DFT results

Y3VO6 in R-3 by r²SCAN+U → energy to create one oxygen vacancy on a crystal facet 4.69 eV